First-principles data

Crystal & Symmetry & Case & Theory & Remark & Result \\
\hline
Zn$_{3}$Al & Pmmm & - & r2SCAN & - & shear modulus G 14.0 GPa; elastic modulus 40.0 GPa; Poisson's ratio ν 0.42; density 6.23 g/cm³; K 87.3 GPa; A$_{U}$ 22 \\
Cu2HgSnS4 & I-42m & Cu on Sn's site, in the growth that favours it most & r²SCAN with HSE06 band edges & further charges may be stable & charge-state -1 formation energy (E$_{F}$ at the VB maximum) 1.55 eV; charge-state -2 formation energy (E$_{F}$ at the VB maximum) 2.44 eV; charge-state -3 formation energy (E$_{F}$ at the VB maximum) 3.77 eV \\
Sr$_{4}$PdO$_{6}$ & R-3c & - & r2SCAN & - & ab-plane hole mass 2.3 m0; hole eff. mass (c direction) 1.7 m0 \\
Ca$_{3}$Ni$_{4}$Al$_{7}$ & C2/m & - & r2SCAN & - & mean Bader charge on calcium atoms 1.32 e; mean Bader charge on nickel atoms -2.36 e; mean Bader charge on aluminum atoms 0.78 e \\
Ta$_{4}$Au & Fmmm & +0.8% biaxial strain in the (001) plane & MACE-MPA-0 (machine-learned potential) & - & volume per atom 18 Å3/atom \\
Rb$_{2}$PrPuO$_{6}$ & Fm-3m & - & r2SCAN & - & formation energy -2.6 eV/atom \\
PuI2Cl & Immm & - & r²SCAN+rVV10 & - & computed bandgap energy 0.8 eV \\
AgAlGeSe$_{4}$ & I-4 & point defect Cl$_\text{Se}$, 1 in 20 & HSE06 & - & energy of substitution 0.1 eV \\
SrSn$_{3}$ & P4mm & - & r2SCAN & - & lightness in the CIE L*a*b* color space 84; CIELAB a* -1; color parameter b* -3; chroma in the CIE L*a*b* colour space 3 \\
Ni$_{5}$Ir & Amm2 & - & r2SCAN & - & ρλ product along the least favorable axis 11.8 ×10⁻¹⁶ Ω m²; spin polarization of the current 48 % \\
Y$_{5}$ZrPt$_{6}$ & Immm & - & r2SCAN & - & mean Bader charge on yttrium atoms 1.74 e; mean Bader charge on zirconium atoms 1.81 e; mean Bader charge on platinum atoms -1.76 e \\
Ca$_{2}$PbS$_{3}$ & P-3m1 & - & PBEsol & - & density 4.495 g/cm³; mean nearest-neighbour distance 2.846 angstrom; unit-cell parameter a 4.040 angstrom; unit-cell edge length c 10.02 angstrom; mean distance between the lead site and the 6 closest atoms 2.952 angstrom \\